First-principles data

Task: estimate the r2SCAN+rVV10 result for cesium lithium zirconium bromide (CsLiZrBr$_6$) (space group P-31c).
Answer: highest Br NQR frequency 50.4 MHz

Task: estimate the r2SCAN+U result for barium magnesium iron oxide (Ba$_2$MgFeO$_6$) (space group Fm-3m).
Answer: highest O NQR frequency 1.61 MHz

Task: estimate the r2SCAN meta-GGA result for the La-Y-Nb compound LaYNb (space group P4/nmm).
Answer: highest Nb NQR frequency 12.6 MHz

Q: What does r2SCAN meta-GGA give for HfPtZn (space group P-62m)?
A: The highest Hf NQR frequency is 129 MHz, the principal EFG component V$_{zz}$ at the Zn site is 1.58 ×10²¹ V/m² and the Zn quadrupolar asymmetry parameter η$_Q$ is 0.12.

Q: What does r2SCAN+rVV10 give for rubidium lithium scandium chloride (Rb$_2$LiScCl$_6$) (space group Fm-3m)?
A: The highest Cl NQR frequency is 5.66 MHz.

Task: estimate the r2SCAN+rVV10 result for Fr$_2$RbCmCl$_6$ (space group Fm-3m).
Answer: highest Cl NQR frequency 1.41 MHz

Task: estimate the r2SCAN meta-GGA result for yttrium iron arsenide (YFe$_4$As$_{12}$) (space group Im-3).
Answer: highest As NQR frequency 59.2 MHz